formula; symmetry; case; method; result
SrCa2Rh6P6; Immm; -; PBEsol+DMFT at 600 K with a fixed double counting, paramagnetic; "paramagnet's gap by DMFT 0.0 eV; mass enhancement by DMFT 1.10; electronic heat capacity coefficient γ by DMFT, per formula unit 22.2 mJ/(mol K²); instantaneous local moment by DMFT 1.185 μB; lasting local moment by DMFT 0.09 μB"
Ti2CoNi3ZnGa; R3m; double counting: fixed, bands: pbesol, kelvin: 600; PBEsol+DMFT at 600 K with a fixed double counting, paramagnetic; "paramagnet's gap by DMFT 0.0 eV; mass enhancement by DMFT 1.36; electronic heat capacity coefficient γ by DMFT, per formula unit 13.8 mJ/(mol K²); paramagnet's largest lasting local moment along one axis by DMFT 0.29 μB; largest instantaneous local moment along one axis by DMFT 1.62 μB"
Sc2MgFeRh2; P-3m1; double counting: fixed, bands: r2scan, kelvin: 600; r²SCAN+DMFT at 600 K with a fixed double counting, paramagnetic; "paramagnet's gap by DMFT 0.0 eV; paramagnet's largest lasting local moment along one axis by DMFT 0.95 μB; largest instantaneous local moment along one axis by DMFT 1.82 μB"
Hf6Co8Be15; R3m; double counting: fixed, bands: pbesol, kelvin: 600; PBEsol+DMFT at 600 K with a fixed double counting, paramagnetic; "paramagnet's gap by DMFT 0.0 eV; mass enhancement by DMFT 1.30; electronic heat capacity coefficient γ by DMFT, per formula unit 72.6 mJ/(mol K²); lasting local moment by DMFT 0.57 μB; instantaneous local moment by DMFT 1.506 μB"
YSc2Fe4Ni2Si6; I4/mmm; double counting: fixed, bands: pbesol, kelvin: 600; PBEsol+DMFT at 600 K with a fixed double counting, paramagnetic; "paramagnet's gap by DMFT 0.0 eV; mass enhancement by DMFT 2.40; electronic heat capacity coefficient γ by DMFT, per formula unit 107.8 mJ/(mol K²); paramagnet's largest lasting local moment along one axis by DMFT 1.29 μB; largest instantaneous local moment along one axis by DMFT 2.07 μB"
CaCoBH; P4/nmm; -; PBEsol+DMFT at 600 K with a fixed double counting, paramagnetic; "paramagnet's gap by DMFT 0.0 eV; mass enhancement by DMFT 1.10; electronic heat capacity coefficient γ by DMFT, per formula unit 3.1 mJ/(mol K²); largest instantaneous local moment along one axis by DMFT 1.39 μB; paramagnet's largest lasting local moment along one axis by DMFT 0.00 μB"
AgCuO2; C2/m; double counting: following, bands: pbesol, kelvin: 600; PBEsol+DMFT at 600 K, paramagnetic; "paramagnet's gap by DMFT 0.0 eV; mass enhancement by DMFT 1.26; electronic heat capacity coefficient γ by DMFT, per formula unit 8.5 mJ/(mol K²); paramagnet's largest lasting local moment along one axis by DMFT 0.17 μB; largest instantaneous local moment along one axis by DMFT 0.79 μB"
Ru3Ge7; Im-3m; -; r²SCAN+DMFT at 600 K with a fixed double counting, paramagnetic; "paramagnet's gap by DMFT 0.0 eV; mass enhancement by DMFT 1.04; electronic heat capacity coefficient γ by DMFT, per formula unit 9.2 mJ/(mol K²); largest instantaneous local moment along one axis by DMFT 1.44 μB; paramagnet's largest lasting local moment along one axis by DMFT 0.04 μB"
CaCoN; P4_2/mmc; j: 0.3, double counting: fixed, bands: pbesol, kelvin: 600; PBEsol+DMFT at 600 K with J = 0.3 eV and a fixed double counting, paramagnetic; "paramagnet's gap by DMFT 0.0 eV; mass enhancement by DMFT 1.90; electronic heat capacity coefficient γ by DMFT, per formula unit 16.4 mJ/(mol K²); paramagnet's largest lasting local moment along one axis by DMFT 0.47 μB; largest instantaneous local moment along one axis by DMFT 1.40 μB"
FeCoB2; Pmc2_1; -; r²SCAN+DMFT at 600 K with a fixed double counting, paramagnetic; "paramagnet's gap by DMFT 0.0 eV; instantaneous local moment by DMFT 1.797 μB; lasting local moment by DMFT 0.64 μB"
Ti3Mn3GeSi2; P-6; -; r²SCAN+DMFT at 600 K with a fixed double counting, paramagnetic; "paramagnet's gap by DMFT 0.0 eV; largest instantaneous local moment along one axis by DMFT 2.16 μB; paramagnet's largest lasting local moment along one axis by DMFT 0.94 μB"
Hf6Nb2Mn11; P-6m2; -; r²SCAN+DMFT at 600 K with a fixed double counting, paramagnetic; "paramagnet's gap by DMFT 0.0 eV; largest instantaneous local moment along one axis by DMFT 2.31 μB; paramagnet's largest lasting local moment along one axis by DMFT 1.00 μB"